{"formula": "triclinic Ag2FeB2O6", "sg": "P-1, no. 2", "xc": "r²SCAN+U", "abs(CQ) for B [MHz]": 2.64, "highest zero-field quadrupole resonance frequency of the B nuclei [MHz]": 1.33}
{"formula": "rhombohedral Sn2Zr5C3", "sg": "R-3m, no. 166", "xc": "DFT (r2SCAN)", "bulk modulus B0 [GPa]": 149}
{"formula": "orthorhombic ZrK2O3", "sg": "Pnma, no. 62", "xc": "r²SCAN + spin-orbit coupling", "VB spin splitting [meV]": 0.00, "spin-splitting parameter α of the valence band [eV Å]": 0.00, "conduction band spin-splitting energy [meV]": 0.00, "conduction-band spin-splitting coefficient α [eV Å]": 0.00}
{"formula": "tetragonal PtNi2Sb", "sg": "P4/mmm, no. 123", "xc": "DFT (r2SCAN)", "plasma energy [eV]": 4.08, "vF,rms [×10⁵ m/s]": 4.41, "product of electrical resistivity ρ and carrier mean free path λ [×10⁻¹⁶ Ω m²]": 13.9, "lowest plasma frequency ωp [eV]": 2.29, "largest principal value of ωp [eV]": 4.73, "ρ0λ along the best axis [×10⁻¹⁶ Ω m²]": 10.6}
{"formula": "rhombohedral ordered In0.5Ga0.25Al0.25P", "sg": "R3m, no. 160", "case": "-0.8% equibiaxial strain in (0001)", "xc": "DFT (LDA)", "hole eff. mass (directional harmonic avg.) [m₀]": 0.207}
{"formula": "Sr2NiPt4Sn3", "sg": "P-4m2", "xc": "DFT (r2SCAN)", "plasma energy [eV]": 3.51, "vF,rms [×10⁵ m/s]": 4.61, "product of electrical resistivity ρ and carrier mean free path λ [×10⁻¹⁶ Ω m²]": 19.7, "lowest plasma frequency ωp [eV]": 1.89, "largest principal value of ωp [eV]": 4.08, "ρ0λ along the best axis [×10⁻¹⁶ Ω m²]": 14.7}
{"formula": "Sc2N", "sg": "I41/amd", "xc": "DFT (r2SCAN)", "bulk modulus B0 [GPa]": 120}
{"formula": "Nb5Se8", "sg": "C2/m", "xc": "r²SCAN+rVV10", "net magnetic moment μ [μB/atom]": 0.0}
{"formula": "hexagonal GeO2", "case": "+1.6% uniaxial deformation along [1-100], cell otherwise fixed", "xc": "mBEEF", "strain-induced change in total energy [meV atom⁻¹]": 1.134, "uniaxial stress (tension positive) [GPa]": 0.086}
{"formula": "Al7P2As3Bi2", "sg": "R3m", "xc": "DFT (r2SCAN)", "volume [Å3/atom]": 24}
{"formula": "tetragonal Mn5GeB2", "sg": "I4/mcm, no. 140", "xc": "DFT (r2SCAN)", "formation energy [eV/atom]": -0.3}
{"formula": "tetragonal AuRb5O2Se", "sg": "P4/mmm, no. 123", "xc": "MACE-MPA-0 (machine-learned potential)", "elastic modulus C44 [GPa]": 7.09, "νH": 0.290, "polycrystalline longitudinal elastic wave velocity vl [km s⁻¹]": 3.004, "polycrystalline transverse sound velocity [km s⁻¹]": 1.633, "θD from elastic constants [K]": 169.1}
{"formula": "monoclinic Cd2La3As6", "sg": "C2/m, no. 12", "xc": "DFT (r2SCAN)", "remark": "metallic, and in good metals electrons carry most of the heat", "K/G": 1.70, "speed of longitudinal sound waves [km s⁻¹]": 4.35, "S-wave velocity VS [km s⁻¹]": 2.50, "average sound velocity [km s⁻¹]": 2.77, "Debye temperature [K]": 283, "κ_min [W m⁻¹ K⁻¹]": 0.61}
{"formula": "monoclinic IrCoTa", "sg": "C2/m, no. 12", "xc": "DFT (r2SCAN)", "D(EF) with spin-orbit interaction [per eV per atom]": 0.47, "E_coh (SOC) [eV/atom]": 6.64}
{"formula": "rhombohedral AgAu2RhSc4(11-20) slab", "sg": "R-3m, no. 166", "case": "9.4 Å thick layer", "xc": "DFT-PBEsol", "E_surf [J/m²]": 1.3}
{"formula": "monoclinic GaCuPt3", "sg": "C2/c, no. 15", "xc": "DFT (r2SCAN)", "mean Bader effective charge QB of Pt [e]": -0.45, "mean Bader effective charge QB of Cu [e]": 0.40, "mean Bader effective charge QB of Ga [e]": 0.94}